DFT results

Formula	Symmetry	Case	Functional	Remark	Result	experiment
Ba2YTaO6	C2/m, #12	-	r2SCAN meta-GGA	-	nearest-neighbour bond length d(Ta–O) 2.00 Å; nearest-neighbour bond length d(Y–O) 2.24 Å; nearest-neighbour bond length d(Ba–O) 2.79 Å	-
Cs3LaF7	Cm, #8	-	r2SCAN meta-GGA	-	volume per atom 25 Å³ per atom	-
AgHg2BSe4	I-4, #82	+1.6% biaxial strain in the (001) plane	optPBE-vdW	without LO-TO splitting	highest Γ-point phonon frequency 491 cm-1	-
Ba3Fe2TiO9	P6_3mc, #186	-	r2SCAN+U	-	number of 2p electrons per oxygen atom in filled states 5.1; occupied O 2p band centre relative to the VBM -2.09 eV	-
AlxGa1−xAs (x = 0.0625)/AlxGa1−xAs (x = 0.5625) interface, pseudomorphic on GaAs(001)	-	-	HSE06+SOC	-	electron barrier from Al0.0625Ga0.9375As into Al0.5625Ga0.4375As 0.293 eV; hole barrier from Al0.0625Ga0.9375As into Al0.5625Ga0.4375As 0.290 eV; computed bandgap of Al0.0625Ga0.9375As 1.373 eV; computed bandgap of Al0.5625Ga0.4375As 1.956 eV	-
CdI2	P-3m1, #164	nanosheet, 4 layers	r2SCAN+D3(BJ)	-	computed band gap 2.7 eV	bulk CdI2 (phase not stated): band gap 3.5 eV
MgIn on c-BN(110)	-	-	r2SCAN meta-GGA	-	interfacial energy 3.20 J/m^2	-
ordered Zr0.5Ti0.5CuSn2	P4mm, #99	-	r2SCAN meta-GGA	-	worst-axis ρ_0λ 20.6 ×10⁻¹⁶ Ω m²	-
orthorhombic P(010) with a tetragonal Sn(101) overlayer	-	-	r2SCAN+rVV10	this method failed a lab check: work of separation	interfacial work of separation 0.505 J/m^2	-
Au2Pb contact to 4H-SiC(0001)	-	-	r2SCAN with HSE06 band edges	this method failed its lab check	electron injection barrier 1.63 eV; hole injection barrier 1.51 eV	-
Ti2V2Ir	I4/mmm, #139	-	r2SCAN meta-GGA	-	electric field gradient V_zz at Ti -1.06 ×10²¹ V/m²; η of the EFG at Ti 0.62; magnitude of e²qQ/h at the Ti site 6.30 MHz; highest-frequency Ti NQR line 1.30 MHz; electric field gradient V_zz at V 3.24 ×10²¹ V/m²; η of the EFG at V 0.21	-
NbVIr2Sn2	Pm, #6	-	r2SCAN meta-GGA	-	volume per atom 19 Å³ per atom	-
Cs2KCuF6	Fm-3m, #225	-	r2SCAN and HSE06	-	wavenumber ν̃ of the most intense IR line 465 cm-1; intensity of the strongest IR band 991 km/mol; sum of infrared (IR) band intensities 1601 km/mol; largest ω_LO among the polar modes 509 cm-1	-
NaY3SiS7	P63	-	r2SCAN meta-GGA	signs depend on the cell's orientation	linear electro-optic coefficient r13 2.03 pm/V; linear electro-optic coefficient r33 -1.52 pm/V; linear electro-optic coefficient r51 0.38 pm/V; linear electro-optic coefficient r41 -0.17 pm/V	-
V2FeCo3	C2, #5	+3% biaxial strain in the (001) plane	PET-OMat-S (machine-learned potential)	-	volume per atom 12 Å³ per atom	-
ordered WSe0.5Te1.5	Pmc2_1, #26	nanosheet, 2 layers	rVV10	-	cleavage energy 0.5 J/m^2	-
Fm-3m CoSi2(111) on Cmc21 Ag2GeS3(010)	-	-	r2SCAN+rVV10 with HSE06 band edges	this method failed a lab check: a barrier's change between two metals on one substrate	electron injection barrier 0.23 eV; hole injection barrier 1.39 eV	-
Mg2PSe	R3m, #160	-	r2SCAN shifted to the HSE06 gap	-	refractive index perpendicular to the c axis at 589 nm 2.77; index of refraction along c at a wavelength of 589 nm 3.16	-
Sr20Ta8O39	P1	-	r2SCAN meta-GGA	-	mean net atomic charge of Sr from Bader analysis 1.60 e; mean net atomic charge of Ta from Bader analysis 2.83 e; mean net atomic charge of O from Bader analysis -1.40 e	-
Ca2Ru2GeSi	P4mm	-	r2SCAN meta-GGA	-	bulk elastic modulus 72 GPa	-
TiWAs4	Cm, #8	-	r2SCAN meta-GGA	-	CIE L* 76; a* value 2; colour coordinate b* 0.00; CIELAB chroma C* 2	-
Sc2CrRu3	P6_3/mmc, #194	-	r2SCAN+SOC	-	magneto-crystalline anisotropy energy density K_MCA 0.96 MJ/m³; magneto-crystalline anisotropy energy E_MCA 0.58 meV per magnetic atom	-
Ta4MnNi	I422, #97	-	r2SCAN+SOC	-	magneto-crystalline anisotropy energy density K_MCA -7.75 MJ/m³; magneto-crystalline anisotropy energy E_MCA -4.6 meV per magnetic atom; spin magnetisation 0.17 T	-
MgInF5	C2/c	-	r2SCAN shifted to the HSE06 gap	-	refractive index in the long-wavelength limit 1.43; high-frequency dielectric constant 2.05; n at 589 nm 1.44; birefringence in the long-wavelength limit 0.006; Δn at 589 nm 0.007; Abbe number 89	-